Calculated properties

| Formula | Space group | Theory | Linear thermal expansion coefficient αa at room temperature [ppm/K] | b-axis CTE at room temperature [ppm/K] | αc(300 K) [ppm/K] |
|---|---|---|---|---|---|
| SrGd₂O₄ | #62 | r2SCAN | 18.3 | 8.2 | 7.9 |
| MnB₄ | #58 | r2SCAN | 6.9 | 3.1 | 5.2 |